An iron–zinc defect pair (Feᵢ–Zn_Si) in silicon-I was studied in HSE06 hybrid DFT, where its net spin moment (charge 0) equals 4 μB and its net spin moment (charge -1) equals 3 μB.